Calculations on RhB (I4/mmm, #139) with r²SCAN yield a cell volume of 95.00 Å³, a number of atoms in the cell of 8 and a volume per atom of 11.88 Å³.
With GGA-PBEsol, we obtain for BeNi2Si2 (P-3m1, #164) a cell volume (Z = 1) of 55.85 Å³.
With GGA-PBEsol, we obtain for MnCaB4C4 (P4/m, #83) a cell volume of 96.91 Å³, a number of atoms in the cell of 10 and a volume per atom of 9.691 Å³.
Calculations on Bi3HgMg2Rb3 (Cmme, #67) with r²SCAN+rVV10 yield a cell volume of 1338 Å³, a number of atoms in the cell of 36 and a volume per atom of 37.17 Å³.
With r²SCAN, we obtain for Hg2Gd (P6/mmm, #191) a cell volume of 72.39 Å³, a number of formula units Z of 1 and a volume per atom of 24.13 Å³.
Calculations on PbSr3Na2O6 (C2/m, #12) with r²SCAN yield a cell volume of 361.4 Å³ and a number of atoms in the cell of 24.
With GGA-PBEsol, we obtain for PdCoFe (P3m1, #156) a cell volume of 37.04 Å³, a number of formula units Z of 1 and a volume per atom of 12.35 Å³.
Calculations on SnCdNa2 (P63/mmc, #194) with r²SCAN yield a cell volume (Z = 2) of 217.7 Å³.
With WC, we obtain for LuLaZnSiO6 (R3, #146) a cell volume (hexagonal axes) of 326.1 Å³ and a number of atoms in the cell of 30.
Calculations on NaHZr2O5 (Cm) with r²SCAN+D3(BJ) yield a cell volume (18 atoms) of 229.1 Å³.
Calculations on ZrHfO4 (I-4m2, #119) with r²SCAN yield a cell volume (12 atoms) of 170.2 Å³.
Calculations on CuGd2CsSe3S (Cmcm, #63) with r²SCAN+rVV10 yield a cell volume (32 atoms) of 850.6 Å³ and a volume per atom of 26.58 Å³.
Calculations on Np3HgK4O12 (Im-3m, #229) with r²SCAN yield a cell volume (40 atoms) of 623.2 Å³.
With PET-OMAD-S (machine-learned potential), we obtain for rock-salt YAs (Fm-3m) a cell volume (Z = 4) of 190.0 Å³.
Calculations on PdPtSe3S (P21, #4) with rev-vdW-DF2 yield a cell volume of 260.9 Å³, a number of formula units Z of 2 and a volume per atom of 21.74 Å³.
With r²SCAN+U, we obtain for Fe2MgCuBa2F14 (C2/c, #15) a cell volume (80 atoms) of 1050 Å³.
With r²SCAN+D3(BJ), we obtain for Nb3SeS5 (R3) a cell volume (hexagonal axes, Z = 3) of 533.1 Å³.
With HSE, we obtain for NiMoTi2 (Cmmm, #65) a cell volume of 116.5 Å³, a number of formula units Z of 2 and a volume per atom of 14.56 Å³.
Calculations on NbTaCN (Pmn21, #31) with PET-OMat-S (machine-learned potential) yield a cell volume (8 atoms) of 90.57 Å³.
With PET-MAD-S 1.6 (machine-learned potential), we obtain for SnAlBaH (P3m1, #156) a cell volume of 97.35 Å³, a number of atoms in the cell of 4 and a volume per atom of 24.34 Å³.
With PET-OMat-S (machine-learned potential), we obtain for B1 CdO a cell volume (8 atoms) of 109.5 Å³.
With PET-OMat-S (machine-learned potential), we obtain for Li2O (Pn-3m, #224) a cell volume of 72.97 Å³ and a number of formula units Z of 2.
Calculations on WC-type NbN with GGA-PBE yield a cell volume of 21.86 Å³ and a number of atoms in the cell of 2.
With r²SCAN+rVV10, we obtain for NbTa3Se2 (P4mm, #99) a cell volume of 113.1 Å³, a number of formula units Z of 1 and a volume per atom of 18.85 Å³.